r2SCAN run on Ti11N20 (space group P4/mmm, No. 123) finished: modulus of elasticity in shear = 91 GPa, E = 232 GPa
r2SCAN+U run on Sr2CoWO6 (strontium cobalt tungstate) (space group P2_1/c, No. 14) finished: modulus of elasticity in shear = 65 GPa, E = 170 GPa
r2SCAN+rVV10 run on Nb2MoTe6 (space group C2/m, No. 12) finished: modulus of elasticity in shear = 21.4 GPa, E = 54.1 GPa, ν = 0.26, volumetric mass density = 7.18 g/cc, bulk modulus = 33.4 GPa, universal anisotropy factor A_U = 2.6
r2SCAN run on Ta4NiSi (space group P4/mcc, No. 124) finished: modulus of elasticity in shear = 134 GPa, E = 337 GPa, ν = 0.25, volumetric mass density = 14.2 g/cc, bulk modulus = 228 GPa, universal anisotropy factor A_U = 0.02
r2SCAN+rVV10 run on MgGa2As2Te2S2 (space group R-3m) finished: modulus of elasticity in shear = 20 GPa, E = 51 GPa
r2SCAN run on Nb2Te4O13 (space group P-1, No. 2) finished: modulus of elasticity in shear = 35.7 GPa, E = 84.4 GPa, ν = 0.18, volumetric mass density = 5.37 g/cc, bulk modulus = 43.0 GPa, universal anisotropy factor A_U = 1.2
r2SCAN run on CaAl2Ge2O8 (space group P-3, No. 147) finished: modulus of elasticity in shear = 42 GPa, E = 111 GPa
r2SCAN run on Sc2Ag3Ga2 (space group Cmmm, No. 65) finished: modulus of elasticity in shear = 37.7 GPa, E = 98.8 GPa, ν = 0.31, volumetric mass density = 7.21 g/cc, bulk modulus = 84.7 GPa, universal anisotropy factor A_U = 1.4